DFT results

tetragonal Pd₁₂HfMg₃ (space group No. 123) / r²SCAN / absorption cross section per unit volume of a small sphere in water from 400 to 700 nm: 14 μm²/μm³ / absorption cross section per unit volume of a small sphere in water from 700 to 1350 nm: 6.8 μm²/μm³
CsEuP4O12 (space group P21/c) / HSE06 / theoretical E_g^dir: 3.66 eV